{"formula": "trigonal Nb3TiB2Sn2", "sg": "P3m1, trigonal", "xc": "DFT (PBEsol)", "volume of the unit cell (Z = 1) [Å³]": 127.2, "volume per atom [Å³]": 15.90}
{"formula": "monoclinic GeBiTe2Se", "sg": "C2, monoclinic", "xc": "rVV10", "volume of the unit cell [Å³]": 661.1, "number of formula units Z": 4}
{"formula": "Cs2SeBr6", "sg": "Fm-3m", "xc": "DFT (PBEsol)", "volume of the unit cell [Å³]": 1219, "number of formula units Z": 4}
{"formula": "tetragonal Bi2ZnO6", "sg": "P4_2/mnm, tetragonal", "xc": "DFT (r2SCAN)", "volume of the unit cell (Z = 2) [Å³]": 230.4, "volume per atom [Å³]": 12.80}